Simulation summary

| compound | symmetry | theory | CV,m at 50 K [J/(mol K)] | CV,m at 100 K [J/(mol K)] | CV,m at 200 K [J/(mol K)] | CV,m at 298 K [J/(mol K)] | CV,m at 600 K [J/(mol K)] | CV,m at 1000 K [J/(mol K)] | experiment |
|---|---|---|---|---|---|---|---|---|---|
| NdScGe | No. 139 | DFT (r2SCAN) | 27.3 | 54.3 | 68.4 | 72.0 | 74.1 | 74.7 | - |
| NiWO4 | No. 12 | r²SCAN+U | 15.6 | 46.8 | 88.8 | 110.4 | 136.2 | 144.0 | NiWO4 (P2/c): heat capacity = 121.6 J/(mol K) (298 K) |
| MgTi2O5 | No. 63 | DFT (r2SCAN) | 18.4 | 54.4 | 112.8 | 144.8 | 181.6 | 192.0 | heat capacity = 147 J/(mol K) (298.15 K) |
| Ru2B3 | No. 194 | DFT (r2SCAN) | 5.0 | 23.5 | 59.5 | 83.5 | 111.5 | 119.5 | - |
| P2S3 | No. 31 | r²SCAN+rVV10 | 25.5 | 53.5 | 89.5 | 105.5 | 119.5 | 122.5 | - |
| Bi2ScInO6 | No. 146 | DFT (r2SCAN) | 45 | 99 | 172 | 206 | 237 | 245 | - |
| Rb2ZnGeSe4 | I-42m | r²SCAN+rVV10 | 88.0 | 147.2 | 182.4 | 191.2 | 197.6 | 198.4 | - |
| Mn2CoGa | No. 44 | DFT (r2SCAN) | 18.4 | 55.6 | 84.8 | 92.4 | 98.0 | 99.2 | - |